| formula | space group | functional | result |
|---|---|---|---|
| B4N2PSb | R3m | r²SCAN+rVV10 | unit cell volume (hexagonal axes) 256.1 Å³; number of atoms in the cell 24 |
| CoAl2 | Fm-3m | DFT (LDA) | unit cell volume (Z = 4) 171.8 Å³ |
| Zn3In2Ge3Te9 | P3m1 | r²SCAN+rVV10 | unit cell volume 478.9 Å³; number of atoms in the cell 17 |
| NiPtCu8 | P4/m | EAM (force field) | unit cell volume 116.1 Å³; number of formula units Z 1 |